{"formula": "Sr₃Mg₂Al₉", "sg": "#71", "xc": "DFT-r2SCAN", "formation enthalpy [eV/atom]": -0.2}
{"formula": "γ-TiH", "sg": "#131", "xc": "DFT-r2SCAN", "formation enthalpy [eV/atom]": -0.4}
{"formula": "RbFeScF₆", "sg": "#5", "xc": "r2SCAN+U", "formation enthalpy [eV/atom]": -3.4}
{"formula": "VNiPt3", "sg": "C2/c", "xc": "DFT-r2SCAN", "formation enthalpy [eV/atom]": -0.4}
{"formula": "Fe₄PdPt", "sg": "#216", "xc": "DFT-r2SCAN", "formation enthalpy [eV/atom]": -0.1}
{"formula": "BaCaPt₂N₂", "sg": "#115", "xc": "DFT-r2SCAN", "formation enthalpy [eV/atom]": -0.8}
{"formula": "SrPt2As2", "sg": "P21/c", "xc": "DFT-r2SCAN", "formation enthalpy [eV/atom]": -0.9}
{"formula": "Ti₂TaAl₃", "sg": "#65", "xc": "DFT-HSE06", "formation enthalpy [eV/atom]": -0.4}
{"formula": "Ba₂Sr₄ZrO₈", "sg": "#139", "xc": "r2SCAN+D3(BJ)", "formation enthalpy [eV/atom]": -3.1}
{"formula": "Ba₂HfS₂Se₂", "sg": "#139", "xc": "r2SCAN+rVV10", "formation enthalpy [eV/atom]": -2.3}
{"formula": "C₉H₁₈B₁₀", "sg": "#2", "xc": "r2SCAN+rVV10", "formation enthalpy [eV/atom]": -0.1}
{"formula": "Hg5S2SeTe2", "sg": "R3m", "xc": "PET-OMat-S (machine-learned potential)", "formation enthalpy [eV/atom]": -0.1}